Computed values

| compound | space group | functional | result |
|---|---|---|---|
| TiLa3O6 | P21/c | r²SCAN+U | unit cell volume (Z = 2) 298.4 Å³ |
| Mg2Ba2Sb2O | I4/mmm | PBEsol | unit cell volume (Z = 2) 370.0 Å³; volume per atom 26.43 Å³ |
| Al4V2Hf | I4/mmm | MS-PBEl | unit cell volume (Z = 2) 220.2 Å³ |
| Hf2SnGeO8 | I-4m2 | PET-OMAD-S+D3(BJ) (machine-learned potential) | unit cell volume 289.5 Å³; number of formula units Z 2 |